Calculated properties

| formula | symmetry | theory | result |
|---|---|---|---|
| Y₅AlSn₂ | I4/mcm, #140 | DFT-r2SCAN | saturation magnetization 0.010 T; spin polarization of the density of states at the Fermi level -46 % |
| Sr₂InNpS₆ | P2₁/c, #14 | r2SCAN+rVV10 | saturation magnetization 0.095 T |
| Y₄Co₂In₅ | P2/m, #10 | DFT-r2SCAN | saturation magnetization 0.056 T; spin polarization of the density of states at the Fermi level -9 % |
| Ba₄MnP₄ | P4₂/nmc, #137 | r2SCAN+rVV10 | saturation magnetization 0.13 T; spin polarization of the density of states at the Fermi level 100 % |
| Y₃CoNi₈ | R3̄m, #166 | DFT-r2SCAN | saturation magnetization 0.19 T; spin polarization of the density of states at the Fermi level -46 % |
| AgMnSnTe3 | P21/m | r2SCAN+rVV10 | saturation magnetization 0.29 T; spin polarization of the density of states at the Fermi level 53 % |
| Cs₄TlCe₃Se₈ | R3̄m, #166 | r2SCAN+rVV10 | saturation magnetization 0.048 T; spin polarization of the density of states at the Fermi level 83 % |
| C₂₄H₂₄FeN₆O₂Se₂ | P1̄, #2 | r2SCAN+rVV10 | saturation magnetization 0.076 T |